GGA-PBEsol predicts that a neutral vacancy on the P sublattice in In₂PAs (P-4m2, #115) (32 atoms per supercell) has an average outward relaxation of the first-neighbor shell around the defect of -0.259 Å and a largest displacement of a host atom of 0.280 Å. GGA-PBE predicts that PtAlSi (platinum aluminum silicide) (F-43m, #216) (wavelength: 633, thickness: 10) has a lowest plasma energy ħω_p over all polarisations of 6.98 eV, a R(633 nm) of 43 %, a plasmonic FOM (−Re ε/Im ε) at 633 nm of 0.50, a lightness L* of 61, an a* of 12 and a colour coordinate b* of -5. r²SCAN gives ZrNbTc₂ intermetallic (Fm-3m, #225) a ρ of 9.43 g/cm^3, an energy relative to the most stable decomposition products of 8 meV per atom, a cohesive energy E_c of 6.59 eV/atom and a density of states at the Fermi energy of 0.80 per eV per atom. GGA-PBE gives Ta₅Os₄Ir₄Pt₃ intermetallic (P-42m, #111) a ρ of 20.21 g/cm^3, an energy relative to the most stable decomposition products of 53 meV per atom, a cohesive energy E_c of 7.98 eV/atom and a density of states at the Fermi energy of 0.62 per eV per atom. r²SCAN gives TbPd₂In intermetallic (Fm-3m, #225) (remark: 4f moments left out) a net spin moment of 0.00 μB per atom. PET-OMAD-S (machine-learned potential) gives NbZr₂CN₂ (P3m1, #156) a mean atomic volume of 11.6 Å3/atom. r²SCAN predicts that RuOsIrP₂ (ruthenium osmium iridium phosphide) (P3m1, #156) has a net spin moment of 0.00 μB per atom. HSE gives Cs2AgSb (Cmcm) a mean atomic volume of 43.2 Å3/atom. r2SCAN+rVV10 gives LaRu₂Ge₂ (lanthanum ruthenium germanide) (I4/mmm, #139) a ΔH_f of -0.74 eV/atom. r²SCAN gives AlB2-type magnesium diboride (P6/mmm, #191) (uniaxially strained by -0.8% along [0001]) a bulk resistivity at room temperature of 6.2 μΩ·cm. Experiment gives unstrained MgB2 (AlB2 type, P6/mmm) a resistivity of 10 μΩ cm (300 K, clean sample). GGA-PBE gives SiSbAsO7 (P63) (at 10 GPa) a hole effective mass m_h* harmonically averaged over directions of 1.627 mₑ. r2SCAN+rVV10 predicts that NaLiPdP₂ (sodium lithium palladium phosphide) (Cmcm, #63) has a ρ of 3.61 g/cm^3 and a cohesive energy E_c of 3.42 eV/atom. r²SCAN gives La2Co2O5 (Pmc21) a calculated direct band gap of 1.35 eV. PET-OMat-S (machine-learned potential) gives half-Heusler lithium magnesium nitride an average lattice thermal conductivity at 300 K of 19.80 W/m·K and an orientation-averaged phonon thermal conductivity at 300 K for isotopically pure material of 20.59 W/m·K. an independent-particle absorption spectrum (r2SCAN, shifted to HSE06's gap) gives Ta₂Ni₃S₈ (tantalum nickel sulfide) (Pbam, #55) an independent-particle electronic dielectric constant of 12.38, a Δn(ω→0) in the IPA of 0.205, an index of refraction n(λ → ∞) at the independent-particle level of 3.52, a polarization-dependent absorption edge shift of 0.13 eV and a calculated offset of the absorption edge above E_g of 0.16 eV. r2SCAN+rVV10 gives Rb₃LiBe₄As₄ (rubidium lithium beryllium arsenide) (Cm, #8) a ρ of 3.30 g/cm^3, an energy relative to the most stable decomposition products of 53 meV per atom and a cohesive energy E_c of 3.17 eV/atom. r²SCAN predicts that HfInB (hafnium indium boride) (P-3m1, #164) has a ρ of 10.32 g/cm^3, a cohesive energy E_c of 5.56 eV/atom and a density of states at the Fermi energy of 0.47 per eV per atom. r²SCAN gives Mg₂MnH₆ (magnesium manganese hydride) (I4/mmm, #139) a ρ of 2.68 g/cm^3, a cohesive energy E_c of 2.50 eV/atom and a density of states at the Fermi energy of 0.231 per eV per atom. HSE predicts that LiTlTe (lithium thallium telluride) (P4/nmm, #129) has a calculated direct band gap of 1.97 eV. GGA-PBEsol gives TlThTe (thallium thorium telluride) (P4/nmm, #129) a net spin moment of 0.00 μB per atom. GGA-PBEsol predicts that AuCu3-type Ga₃Sc (under biaxial strain of -2.25% in the (111) plane) has a lowest optical phonon frequency at Γ (imaginary shown as negative) of 130.8 cm^-1, a phonon-induced electrical resistivity parallel to the basal plane at 300 K of 11.71 μΩ·cm, a c-axis electron-phonon resistivity at 300 K of 10.98 μΩ·cm and a conduction-electron mean free path at 300 K of 9.384 nm. r²SCAN predicts that W₂B₇ (tungsten boride) (P-3m1, #164) has a 58.4 nm reflectivity calculated with time-dependent DFT of 48.0 %, a 30.4 nm reflectivity calculated with time-dependent DFT of 0.63 %, a 1/α at 58.4 nm (TDDFT) of 6.4 nm and a 1/α at 30.4 nm (TDDFT) of 26.7 nm. r2SCAN+rVV10 predicts that BaCaTe₂ (barium calcium telluride) (R-3m, #166) has a CBM effective mass of 0.38 mₑ. r2SCAN+U gives yttrium cobaltite (R-3c, #167) (spin-unpolarized) a ρ of 6.41 g/cm^3.